Computed values

[r²SCAN+rVV10 with HSE06 band edges] wurtzite ZnTe in P6₃mc, Te(Zn) defect, Δμ at the growth limit of lowest defect ΔHf: ΔHf (EF = E_VBM + Eg/2) = 1.87 eV
[r²SCAN with HSE06 band edges] rhombohedral perovskite LaAlO₃, F(O) defect, Δμ at the growth limit of lowest defect ΔHf (remark: further charges may be stable): ΔHf (EF = E_VBM + Eg/2) = -0.89 eV
[r²SCAN+rVV10 with HSE06 band edges] delta-GeS₂ in I4₁/acd, Sᵢ defect, Δμ at the growth limit of lowest defect ΔHf (remark: further charges may be stable): ΔHf (EF = E_VBM + Eg/2) = 1.22 eV
[r²SCAN with HSE06 band edges] monoclinic Na2 O5 Te2 in C2/c, F(O) defect, at (0.15, 0.5, 0.25), Wyckoff 8f, defect E_form minimized over allowed chemical potentials: ΔHf (EF = E_VBM + Eg/2) = 0.94 eV
[r²SCAN+rVV10 with HSE06 band edges] Ba2ZrS4 in I4/mmm, Nb on Zr's site, in the growth that favours it most (remark: further charges may be stable; The perfect crystal gains by a distortion that a defect or a carrier set off in another calculation, so it is probably unstable at 0 K, and these numbers are for the undistorted form): ΔHf (EF = E_VBM + Eg/2) = -0.22 eV
[r²SCAN+rVV10 with HSE06 band edges] C8H20Cl4N2Pb in P21/c, S on Cl's site, site 4e at 0.04 0.69 0.22, in equilibrium with the phases into which the crystal would decompose (remark: further charges may be stable; By its imaginary polar vibration the perfect crystal would distort at 0 K, and these numbers are for the undistorted form): ΔHf (EF = E_VBM + Eg/2) = 0.47 eV
[r²SCAN with HSE06 band edges] beta-SiC, W(Si) defect, Δμ at the growth limit of lowest defect ΔHf: ΔHf (EF = E_VBM + Eg/2) = 3.49 eV
[r²SCAN+rVV10 with HSE06 band edges] AgZn2InTe4 in I-42m, N on Te's site, in the growth that favours it most: ΔHf (EF = E_VBM + Eg/2) = 2.74 eV
[r²SCAN with HSE06 band edges] orthorhombic BiVO₄, Pm(Bi) defect, Δμ at the growth limit of lowest defect ΔHf: ΔHf (EF = E_VBM + Eg/2) = 0.25 eV
[r²SCAN with HSE06 band edges] 3R-CuScO₂, V(Sc) defect, Δμ at the growth limit of lowest defect ΔHf (remark: further charges may be stable): ΔHf (EF = E_VBM + Eg/2) = 0.81 eV
[r²SCAN with HSE06 band edges] rhombohedral Dy1 O2 Rb1 in R3̄m, Pr(Dy) defect, Δμ at the growth limit of lowest defect ΔHf: ΔHf (EF = E_VBM + Eg/2) = 0.12 eV
[r²SCAN with HSE06 band edges] triclinic ordered Hf₀.₈₇₅Zr₀.₁₂₅O₂ in P1, Hᵢ defect, Δμ at the growth limit of lowest defect ΔHf: ΔHf (EF = E_VBM + Eg/2) = 1.17 eV
[r²SCAN with HSE06 band edges] tetragonal Ag1 F1 S1 Sr1 in P4/nmm, V(F) defect, Δμ at the growth limit of lowest defect ΔHf (remark: The perfect crystal gains by a distortion that a defect or a carrier set off in another calculation, so it is probably unstable at 0 K, and these numbers are for the undistorted form): ΔHf (EF = E_VBM + Eg/2) = 1.16 eV
[r²SCAN+rVV10 with HSE06 band edges] CsAsSe2 in Pbca, Sn on As's site, in the growth that favours it most (remark: further charges may be stable): ΔHf (EF = E_VBM + Eg/2) = 0.74 eV
[r²SCAN with HSE06 band edges] kyawthuite (BiSbO4) in C2/c, interstitial Sb, in the growth that favours it most (remark: further charges may be stable): ΔHf (EF = E_VBM + Eg/2) = 2.00 eV
[r²SCAN with HSE06 band edges] monoclinic Cd1 Cu2 Ge1 S1 Se3 in Cm, Al(Ge) defect, Δμ at the growth limit of lowest defect ΔHf: ΔHf (EF = E_VBM + Eg/2) = 0.69 eV
[r²SCAN with HSE06 band edges] matlockite-type NdOCl, Cl(O) defect, Δμ at the growth limit of lowest defect ΔHf (remark: further charges may be stable): ΔHf (EF = E_VBM + Eg/2) = 0.18 eV
[r²SCAN with HSE06 band edges] CdGaPS in R3m, O on P's site, in the growth that favours it most: ΔHf (EF = E_VBM + Eg/2) = 1.96 eV
[r²SCAN with HSE06 band edges] anatase TiO₂ in I4₁/amd, Clᵢ defect, Δμ at the growth limit of lowest defect ΔHf (remark: further charges may be stable): ΔHf (EF = E_VBM + Eg/2) = 4.82 eV
[r²SCAN with HSE06 band edges] BaMgTe2O7 in Ama2, Te vacancy, site 4b at 0.25 0.43 0.26, in the growth that favours it most (remark: further charges may be stable): ΔHf (EF = E_VBM + Eg/2) = 4.91 eV
[r²SCAN with HSE06 band edges] CuAu-type In₀.₅Ga₀.₅P, O(P) defect, Δμ at the growth limit of lowest defect ΔHf (remark: further charges may be stable): ΔHf (EF = E_VBM + Eg/2) = 1.90 eV
[r²SCAN with HSE06 band edges] smithsonite (ZnCO3) in R-3c, Cl on O's site, in the growth that favours it most: ΔHf (EF = E_VBM + Eg/2) = 3.28 eV
[r²SCAN with HSE06 band edges] monoclinic Mg1 O4 Te1 in P2/c, V(O) defect, 4g, (x, y, z) = (0.24, 0.12, 0.59), μi fixed by the compound's decomposition phases (remark: further charges may be stable): ΔHf (EF = E_VBM + Eg/2) = 1.12 eV
[r²SCAN with HSE06 band edges] monoclinic Cu2 Hg1 S2 Si1 Te2 in C2, Li(Hg) defect, Δμ at the growth limit of lowest defect ΔHf: ΔHf (EF = E_VBM + Eg/2) = -0.09 eV